First-principles data

When GaNaOSe (space group P63/m, no. 176) is calculated with r2SCAN+rVV10, the total magnetic moment per atom is 0.00 Bohr magnetons per atom.
When carbon nitride (C3N4) (space group R3m, no. 160) is calculated with r2SCAN+rVV10, the total magnetic moment per atom is 0.00 Bohr magnetons per atom.
We ran r2SCAN meta-GGA on SrMg3TiN4 (space group Cm) and found that its total magnetic moment per atom is 0.00 Bohr magnetons per atom.
We ran r2SCAN meta-GGA on Tl4Na (space group Immm, no. 71) and found that its total magnetic moment per atom is 0.00 Bohr magnetons per atom.
We ran r2SCAN meta-GGA on AlSr2LiO4 (space group Cmc21, no. 36) and found that its total magnetic moment per atom is 0.00 Bohr magnetons per atom.
When FeAgSe2 (space group Pc, no. 7) is calculated with r2SCAN+rVV10, the total magnetic moment per atom is 0.00 Bohr magnetons per atom.
When In2Rh2Lu (space group I4/mmm, no. 139) is calculated with r2SCAN meta-GGA, the total magnetic moment per atom is 0.00 Bohr magnetons per atom.
We ran GGA-PBEsol on InSc2C (space group P63/mmc, no. 194) and found that its total magnetic moment per atom is 0.00 Bohr magnetons per atom.
We ran r2SCAN+rVV10 on HfAg2K2S4 (space group C222, no. 21) and found that its total magnetic moment per atom is 0.00 Bohr magnetons per atom.
We ran r2SCAN+rVV10 on Mg5GeSb2 (space group R-3m, no. 166) and found that its total magnetic moment per atom is 0.00 Bohr magnetons per atom.
When Ac3Pt5Si (space group P-62m) is calculated with r2SCAN meta-GGA, the total magnetic moment per atom is 0.00 Bohr magnetons per atom.
We ran r2SCAN meta-GGA on BiLaS3 (space group Pnma, no. 62) and found that its total magnetic moment per atom is 0.00 Bohr magnetons per atom.
When NbMn7O12 (space group Cm) is calculated with PBE+U, the total magnetic moment per atom is 1.50 Bohr magnetons per atom.
We ran r2SCAN+rVV10 on Ga2InSe2S (space group P1, no. 1) and found that its total magnetic moment per atom is 0.00 Bohr magnetons per atom.
When W2PSe4Cl3 (space group R3) is calculated with r2SCAN+rVV10, the total magnetic moment per atom is 0.00 Bohr magnetons per atom.
When CdMg4CaP4 (space group P-3m1, no. 164) is calculated with r2SCAN meta-GGA, the total magnetic moment per atom is 0.00 Bohr magnetons per atom.